Simulation summary

[DFT (r2SCAN)] Cs2CeI6 (P-3m1): unit cell volume (Z = 1) = 431.3 Å³
[DFT (r2SCAN)] ZnPbSb₂ (I4̄2d): unit cell volume = 527.8 Å³, number of atoms in the cell = 16
[PET-MAD-S 1.6 (machine-learned potential)] Hf4Pd (I4/mmm): unit cell volume = 206.2 Å³, number of formula units Z = 2
[DFT (r2SCAN)] HfZrC2 (I41/amd): unit cell volume (16 atoms) = 204.5 Å³, volume per atom = 12.78 Å³
[r2SCAN+U] ZnNiP4O12 (C2/c): unit cell volume (Z = 4) = 840.2 Å³
[DFT (r2SCAN)] EuGd₃S₄ (Pmmm): unit cell volume = 179.8 Å³, number of atoms in the cell = 8, volume per atom = 22.47 Å³
[MS1] MoRu (Pmma): unit cell volume (Z = 2) = 57.99 Å³
[rev-vdW-DF2] cobalt ditelluride (P6₃/mmc): unit cell volume = 138.8 Å³, number of atoms in the cell = 6, volume per atom = 23.13 Å³
[r2SCAN+rVV10] NaLa₄Se₅ (I4/m): unit cell volume = 556.6 Å³, number of formula units Z = 2
[LAK] LiNbPtZn (F4̄3m): unit cell volume (16 atoms) = 241.6 Å³, volume per atom = 15.10 Å³
[hybrid DFT (HSE06)] LaSn (Pm3̄m): unit cell volume = 62.18 Å³, number of formula units Z = 1
[DFT (r2SCAN)] BeSi5As2 (P-4m2): unit cell volume = 156.5 Å³, number of formula units Z = 1
[DFT (r2SCAN)] Mg₄MnTaN₆ (Fdd2): unit cell volume = 953.3 Å³, number of atoms in the cell = 96
[r2SCAN+rVV10] CsNbS₃ (P6₃mc): unit cell volume = 276.3 Å³, number of formula units Z = 2
[PET-OMat-S (machine-learned potential)] Rh₂MnIn (P4/mmm): unit cell volume = 62.00 Å³, number of formula units Z = 1
[MACE-MPA-0 (machine-learned potential)] FeIrP (Amm2): unit cell volume (18 atoms) = 230.4 Å³
[r2SCAN+rVV10] Cu₃SiTe (P2/c): unit cell volume (40 atoms) = 669.2 Å³
[DFT (LDA)] YSc2N3 (Immm): unit cell volume = 143.8 Å³, number of formula units Z = 2
[rev-vdW-DF2] Co₂MnSn (Fm3̄m): unit cell volume (Z = 4) = 210.4 Å³
[DFT (PBE)] ScCuMn₂S₄ (P4/mmm): unit cell volume (8 atoms) = 129.4 Å³
[hybrid DFT (HSE06)] Ru₄GeSi₅ (Pca2₁): unit cell volume = 549.2 Å³, number of formula units Z = 4, volume per atom = 13.73 Å³
[DFT (r2SCAN)] DyCuCd (P6̄2m): unit cell volume (Z = 3) = 184.0 Å³
[r2SCAN+rVV10] NbSiAs (P4/nmm): unit cell volume = 96.54 Å³, number of atoms in the cell = 6
[DFT (LDA)] BaRu₂GeP (I4mm): unit cell volume (10 atoms) = 192.4 Å³